## 2H-GdI₂
HSE06 results
calculated band gap: 1.03 eV

## CuPtF6 [P-1]
HSE06 results
calculated band gap: 3.54 eV